Formula  Symmetry  Method  Result
CsAuICl2  I4/mmm, tetragonal  r2SCAN+rVV10  unit-cell volume 681.2 Å³; number of formula units Z 4
BaSrHfGeO6  F-43m, cubic  HSE06  conventional cell volume 506.8 Å³; number of formula units Z 4; volume per atom 12.67 Å³
RbAu3Se2  P63/mmc, hexagonal  HSEsol  conventional cell volume 416.8 Å³; number of formula units Z 2; volume per atom 34.73 Å³
K5Bi2As2  C2/m, monoclinic  r2SCAN+rVV10  cell volume 658.8 Å³; number of atoms in the cell 18
MoAu3  Pmmn, orthorhombic  PBEsol  volume of the conventional unit cell 132.4 Å³; number of atoms in the cell 8; volume per atom 16.55 Å³
CuInBr4  I-4, tetragonal  PBEsol  unit cell volume 368.6 Å³; number of formula units Z 2
PbMgSSe  P3m1  LDA  cell volume V (4 atoms) 119.6 Å³
TiTaN2  P4/mmm  r2SCAN  cell volume V 40.36 Å³; number of atoms in the cell 4
Li10N3At  P-6m2, hexagonal  r2SCAN  conventional cell volume 190.1 Å³; number of atoms in the cell 14; volume per atom 13.58 Å³
Ti12Al2SnPb  P3m1, trigonal  PBEsol  volume of the unit cell 270.8 Å³; number of formula units Z 1; volume per atom 16.93 Å³
Sr3Al3N5  P-1, triclinic  HSE06  unit cell volume 320.5 Å³; number of formula units Z 2
vacancy-ordered double perovskite rubidium hexabromostannate  Fm-3m, cubic  PET-OMat-S (machine-learned potential)  unit cell volume 1342 Å³; number of atoms in the cell 36